Hf6Pd2CuAl3 (R-3m) by r²SCAN -> magnetic moment 0.00 μB/formula unit